Computed values

With r²SCAN+rVV10, we obtain for Rb2SeS3 (C2/c) an electron DOS mass m_de of 4.1 m_0, a CB effective density of states at 300 K of 2.1e+20 cm⁻³, an energy separation between the two lowest conduction bands of 0.75 eV, an effective hole mass of 2.6 m_0, a valence-band density-of-states effective mass of 4.4 m_0 and an effective density of states in the valence band at 300 K of 2.3e+20 cm⁻³.

Calculations on Cu2Ba3Ge4 (C2/m) with r²SCAN yield a g(E_F) of 0.65 per eV per atom.

Calculations on Ca2Pd3O8 (R-3m) with r²SCAN yield an electron Fröhlich parameter α_e of 1.32, an electron polaron binding energy E_p of 87 meV, an α_h of 2.11 and a binding energy E_pol of a hole polaron of 142 meV.

With r²SCAN, we obtain for a (100) slab of A15 PdV3 (terminated by half a plane of V, with V2Pd beneath) a vacuum work function of 4.31 eV.

Calculations on AlGa2Te3 (C2/m) with r²SCAN+rVV10 yield a G-modulus of 13.9 GPa, a Young's modulus of elasticity of 34.6 GPa, a ν of 0.25, a D_calc of 4.93 g cm⁻³, a bulk modulus B of 19.0 GPa and an elastic anisotropy index Aᵁ of 2.9.

With HSE06+SOC, we obtain for iridarsenite (IrAs2) a σ/τ (undoped, 600 K) of 3.7e-05 ×10¹⁸ per Ω m s and a σ/τ (undoped, 900 K) of 0.0053 ×10¹⁸ per Ω m s.

With r²SCAN+rVV10 shifted to the HSE06 gap, we obtain for C6H14ClNO5 (P21) a long-wavelength refractive index of 1.59, an optical dielectric constant of 2.52, a n at 589 nm of 1.60, a zero-frequency electronic birefringence Δn(0) of 0.015, a refractive-index anisotropy at 589 nm of 0.015 and an Abbe no. of 71.

With GLLB-SC, we obtain for HgMg2Se2Te (Cmc21) (remark: doubtful) a m_e* of 0.21 m_0.

With r²SCAN, we obtain for Ti8Co2PdSb4 (I-42m) a total magnetic moment per atom of 0.00 μB/atom.

With r²SCAN, we obtain for Al3Y5C4 (P4/mbm) an energy below which phonons contribute half of the electrical resistivity at 77 K of 18 meV.

With vdW-DF, we obtain for stannite SnCoAg2S4 (-0.8% biaxial strain in the (100) plane) (remark: doubtful: the gap is so narrow that the bands may be crossed or inverted) a calculated E_g of 0.03 eV.

With r²SCAN, we obtain for Ga3Mn4Y2C3 (C2) a plasma frequency ω_p of 1.91 eV, a r.m.s. Fermi speed of 2.42 ×10⁵ m/s, a ρλ of 36.6 ×10⁻¹⁶ Ω m², a min. plasma freq. of 1.11 eV, a maximum plasma energy ħω_p of 2.20 eV and a figure of merit ρλ along the optimal transport axis of 28.7 ×10⁻¹⁶ Ω m².

With r²SCAN+rVV10, we obtain for a-Hf0.53Al0.34Sr0.13O0.75N0.64 (remark: a learned potential made the glass) a harmonic specific heat at 100 K of 0.132 J/(g K), a harmonic specific heat at 150 K of 0.195 J/(g K), a harmonic specific heat at 200 K of 0.247 J/(g K), a harmonic specific heat at 250 K of 0.288 J/(g K), a harmonic specific heat at 300 K of 0.319 J/(g K) and a harmonic specific heat at 400 K of 0.360 J/(g K).

Calculations on Bi7O5F11 (C2) with r²SCAN yield a vibrational contribution to the free energy at 50 K of 42 meV/atom, a vibrational contribution to the free energy at 100 K of 38 meV/atom, a vibrational contribution to the free energy at 200 K of 21 meV/atom, a vibrational contribution to the free energy at 298 K of -6 meV/atom, a vibrational contribution to the free energy at 600 K of -128 meV/atom and a vibrational contribution to the free energy at 1000 K of -348 meV/atom.

With r²SCAN, we obtain for Y6Ru5Pt (Immm) a G-modulus of 51.6 GPa, a Young's modulus of elasticity of 135 GPa, a ν of 0.31, a D_calc of 8.65 g cm⁻³, a bulk modulus B of 120 GPa and an elastic anisotropy index Aᵁ of 0.23.

Calculations on Cu2HgTiSSe3 (Cm) with r²SCAN yield a lowest ω_opt(Γ) (< 0 if imaginary) of 34.65 cm⁻¹.

With r²SCAN+rVV10 shifted to the HSE06 gap, we obtain for SrCuScTe3 (P21/m) a calculated absorption threshold measured from the band-gap energy of 0.56 eV, a direct optical absorption onset E_onset at 10 μm⁻¹ of 2.18 eV, a direct-transition absorption coefficient α(589 nm) of 6.8 per μm and an ideal PCE at 0.5 μm absorber thickness (direct transitions only) of 16.8 %.

With r²SCAN+rVV10, we obtain for C3H7N3O4S (P21/c) a formation energy relative to the convex hull of 248 meV/atom, a cohesive energy of 4.28 eV atom⁻¹ and a D_calc of 1.85 g cm⁻³.

With r²SCAN, we obtain for NpY3Li4Se8 (R-3m) an effective hole mass parallel to the ab plane of 2.1 m_0 and a m*_h,∥c of 12 m_0.

With r²SCAN, we obtain for HgCu2SiTeS3 (Cm) a bulk modulus B of 69 GPa.

Calculations on Bi3SbS6 (Cmc21) with r²SCAN+rVV10 yield a m_e* of 0.73 m_0.

With r²SCAN+rVV10, we obtain for Ni2Ge (100) on Dy (10-10) a work of separation per unit area of 3.28 J/m^2, a shortest interatomic distance across the interface of 2.45 Å and a contact potential difference V_CPD of 1.38 eV.

With SCAN+rVV10, we obtain for SrHOCl (P63mc) a heat of formation of -2.41 eV atom⁻¹.

Calculations on PdVSi (Pnma) with r²SCAN yield a T_MFA of 916 K, a Weiss temperature of -1170 K, a width of the magnon spectrum of 242 meV and a maximum magnon propagation speed of 89 km s⁻¹.

With r²SCAN, we obtain for Sn3PtIrRhLa3 (P-6) a L* (CIELAB colour) of 75, a redness (a*) of 3, a CIE 1976 b* coordinate of 2 and a metric chroma C*_ab of 3.

With HISS, we obtain for InPd2Zr (Fm-3m) a lowest ω_opt(Γ) (< 0 if imaginary) of 74.59 cm⁻¹.

With GW (G0W0@r²SCAN), we obtain for NbInF6 (R-3) a calculated E_g of 6.11 eV.

Calculations on NiSr2H5 (I4mm) with r²SCAN yield a main component V_zz of the EFG tensor at Sr of -3.21 ×10²¹ V/m², a quadrupole asymmetry parameter for strontium of 0.26, a magnitude of C_Q(Sr) of 23.7 MHz, a highest ν_NQR(Sr) of 3.93 MHz, a main component V_zz of the EFG tensor at Ni of -6.09 ×10²¹ V/m² and a quadrupole asymmetry parameter for nickel of 0.02.

With HSE06+SOC, we obtain for Ag2BaSiTe3Se (P1) an intrinsic carrier density at 300 K of 1.3e+14 cm⁻³, an intrinsic carrier density at 600 K of 7.6e+16 cm⁻³ and an intrinsic carrier density at 900 K of 8.5e+17 cm⁻³.

Calculations on RbK2SbCl6 (R3) with r²SCAN+rVV10 yield an atomic volume of 33.4 Å³/atom.

With r²SCAN, we obtain for a (12-32) slab of Sr3GeN3 (R-3) a γ_surf of 0.68 J/m^2.

With r²SCAN+rVV10, we obtain for InGe2SbTe5 (P3m1) an In 5s partial density of states at the Fermi level per eV per In atom of 0.47, an In 5p partial density of states at the Fermi level per eV per In atom of 0.12, a Ge 4s partial density of states at the Fermi level per eV per Ge atom of 0.085, a Ge 4p partial density of states at the Fermi level per eV per Ge atom of 0.085, a Sb 5s partial density of states at the Fermi level per eV per Sb atom of 0.033 and a Sb 5p partial density of states at the Fermi level per eV per Sb atom of 0.33.